At the r²SCAN+U shifted to the HSE06 gap level, Ca2BiFeO6 (C2/m) shows a refractive index for 589 nm light polarised at an angle of 43° to the a-axis of 2.38, a refractive index for 589 nm light polarised at an angle of 52° to the a-axis of 2.42 and a refractive index at 589 nm at 42° to the c axis of 2.48.

According to r²SCAN shifted to the HSE06 gap, Cu3F8 (P21/c) has a refractive index at 589 nm at 30° to the c axis of 2.01, a b-axis refractive index at 589 nm of 2.49 and a refractive index for 589 nm light polarised at an angle of 56° to the a-axis of 2.74.

According to r²SCAN shifted to the HSE06 gap, Rb3B6O10Cl (R3m) has an ordinary refractive index at 589 nm of 1.60 and an index of refraction for c-polarized light (589 nm) of 1.57.

At the r²SCAN+rVV10 shifted to the HSE06 gap level, RbKAgBr3 (P21/m) shows a refractive index at 589 nm at 33° to the c axis of 1.73, a refractive index for 589 nm light polarised at an angle of 21° to the a-axis of 1.75 and a b-axis refractive index at 589 nm of 1.75.

According to r²SCAN+rVV10 shifted to the HSE06 gap, La2Te5O13 (P-1) has a refractive index at 589 nm at 44° to the c axis of 2.06, a refractive index n at 20° from [010] (λ = 589 nm) of 2.09 and a refractive index for 589 nm light polarised at an angle of 37° to the a-axis of 2.15.

At the r²SCAN+rVV10 shifted to the HSE06 gap level, Ba2Ce3S8 (C2/m) shows a refractive index n at 589 nm for polarisation normal to (100) of 2.54, an index of refraction for c-polarized light (589 nm) of 2.77 and a b-axis refractive index at 589 nm of 2.88.

At the r²SCAN shifted to the HSE06 gap level, Ac2InSbO7 (Imma) shows a refractive index for 589 nm light polarised parallel to the a-axis of 2.02, a b-axis refractive index at 589 nm of 2.01 and an index of refraction for c-polarized light (589 nm) of 2.01.

At the r²SCAN+rVV10 shifted to the HSE06 gap level, POF (P21) shows a refractive index for 589 nm light polarised at an angle of 10° to the a-axis of 1.60, a refractive index at 589 nm at 27° to the c axis of 1.70 and a b-axis refractive index at 589 nm of 1.75.

According to r²SCAN+rVV10 shifted to the HSE06 gap, Tl2SiS3 (C2/m) has a b-axis refractive index at 589 nm of 2.68, a refractive index for 589 nm light polarised at an angle of 20° to the a-axis of 2.72 and a refractive index at 589 nm at 51° to the c axis of 2.94.

At the r²SCAN+U shifted to the HSE06 gap level, BaLaFeO4 (I4mm) shows an ordinary refractive index at 589 nm of 2.20 and an index of refraction for c-polarized light (589 nm) of 2.24.

At the r²SCAN+rVV10 shifted to the HSE06 gap level, C19H18O3 (P-1) shows a refractive index at 589 nm nearly parallel to a* of 1.66, a refractive index at 589 nm at 18° to the c axis of 1.81 and a refractive index n at 33° from [010] (λ = 589 nm) of 2.00.

At the r²SCAN+U shifted to the HSE06 gap level, Li4MnIrO6 (C2) shows a principal refractive index at 589 nm (axis nearly normal to the ab plane) of 2.18, a refractive index for 589 nm light polarised at an angle of 7° to the a-axis of 2.57 and a b-axis refractive index at 589 nm of 2.62.

According to r²SCAN shifted to the HSE06 gap, Ca2Pt3O8 (C2/m) has a refractive index n at 589 nm for polarisation normal to (100) of 2.16, an index of refraction for c-polarized light (589 nm) of 2.39 and a b-axis refractive index at 589 nm of 2.40.

At the r²SCAN shifted to the HSE06 gap level, Na4Pm3TbS8 (R-3m) shows an ordinary refractive index at 589 nm of 2.40 and an index of refraction for c-polarized light (589 nm) of 2.25.

According to r²SCAN+U+rVV10 shifted to the HSE06 gap, CrV2Cl6 (P-1) has a refractive index n at 37° from [010] (λ = 589 nm) of 1.81, a refractive index for 589 nm light polarised at an angle of 11° to the a-axis of 1.90 and a refractive index at 589 nm at 43° to the c axis of 1.91.

At the r²SCAN+rVV10 shifted to the HSE06 gap level, BaYCuTeS2 (Cmcm) shows a refractive index for 589 nm light polarised parallel to the a-axis of 2.76, a b-axis refractive index at 589 nm of 2.67 and an index of refraction for c-polarized light (589 nm) of 2.78.